First-principles data

r2SCAN meta-GGA gives MoTa5 (space group P2/m) a conventional cell volume (Z = 1) of 105.6 Å³. MS1 gives PdOsHf2P2 (space group P-4m2) a conventional cell volume (6 atoms) of 105.9 Å³. PET-OMat-S (machine-learned potential) gives SnSi3C2Ge2 (space group Cm) a conventional cell volume (16 atoms) of 263.4 Å³. MACE-MPA-0+D3(BJ) (machine-learned potential) gives K4Sr4AsPBi2 (space group I4mm) a conventional cell volume of 915.8 Å³, a number of formula units Z of 2 and a volume per atom of 38.16 Å³. DFT (PBEsol) predicts that Mo5HfN6 (space group P-6m2) has a conventional cell volume (12 atoms) of 121.1 Å³ and a volume per atom of 10.09 Å³. r2SCAN meta-GGA gives MnNiS2 (space group P3m1) a conventional cell volume of 70.12 Å³, a number of formula units Z of 1 and a volume per atom of 17.53 Å³. DFT (PBE) gives Al4AsPSb2 (space group Cm) a conventional cell volume of 414.3 Å³, a number of formula units Z of 2 and a volume per atom of 25.89 Å³. r2SCAN meta-GGA predicts that Cu3Pd4La2 (space group Cmce) has a conventional cell volume of 646.6 Å³ and a number of formula units Z of 4. r2SCAN meta-GGA gives SnBa3Te4 (space group Pmm2) a conventional cell volume (Z = 1) of 335.6 Å³. optB88-vdW predicts that Ru4LaP12 (space group Im-3) has a conventional cell volume (34 atoms) of 539.9 Å³ and a volume per atom of 15.88 Å³. r2SCAN meta-GGA gives AlNi6Nb (space group P4/mmm) a conventional cell volume of 91.84 Å³ and a number of formula units Z of 1. r²SCAN+rVV10 predicts that C11H15N3O7 (space group P-1) has a conventional cell volume of 648.0 Å³, a number of atoms in the cell of 72 and a volume per atom of 9.000 Å³. SevenNet-0+D3(BJ) (machine-learned potential) predicts that TiSn2S3Se3 (space group R3) has a conventional cell volume (hexagonal axes, Z = 3) of 590.0 Å³. r2SCAN meta-GGA gives MnCo4Mg2YCa6Li2Si8O32 (space group P1) a conventional cell volume of 664.7 Å³ and a number of formula units Z of 1. DFT (PBEsol) predicts that CoPt2CrO4 (space group C2/m) has a conventional cell volume (Z = 2) of 167.7 Å³. DFT (PBEsol) gives body-centered cubic V a conventional cell volume (2 atoms) of 25.92 Å³.